Calculated properties

V6FeRh (space group Cmmm) / r²SCAN / d ln M/d ln V 7.29 / modulus of hydrostatic compression 172 GPa
Fe2CuZn (space group Cmm2) / r²SCAN / d ln M/d ln V 0.50 / modulus of hydrostatic compression 148 GPa
Heusler Ir2MnAl (space group Fm-3m) / r²SCAN / d ln M/d ln V 0.47 / modulus of hydrostatic compression 236 GPa
W-Co-Ni compound WCoNi6 (space group #69) / r²SCAN / d ln M/d ln V 1.83 / modulus of hydrostatic compression 237 GPa
vanadium nickel silicide V2Ni3Si (space group #166) / r²SCAN / d ln M/d ln V 2.00 / modulus of hydrostatic compression 198 GPa
manganese titanium telluride MnTiTe3 (space group #148) / r²SCAN+rVV10 / d ln M/d ln V 0.25 / modulus of hydrostatic compression 49.3 GPa
Ca-Sc-In compound CaSc5In3 (space group #193) / r²SCAN / d ln M/d ln V 0.34 / modulus of hydrostatic compression 61.8 GPa
YCoP (space group I41md) / r²SCAN / d ln M/d ln V 6.11 / modulus of hydrostatic compression 126 GPa
zirconium carbide Zr3C2 (space group #166) / r²SCAN / d ln M/d ln V 0.02 / modulus of hydrostatic compression 141 GPa
V-Pt-In compound VPt6In (space group #123) / r²SCAN / d ln M/d ln V 1.73 / modulus of hydrostatic compression 233 GPa
dysprosium chromium carbide Dy2Cr2C3 (space group #12) / r²SCAN (remark: 4f moments left out) / d ln M/d ln V 4.77 / modulus of hydrostatic compression 157 GPa
Mn2Ni3IrGa2 (space group P-4m2) / r²SCAN / d ln M/d ln V 0.59 / modulus of hydrostatic compression 179 GPa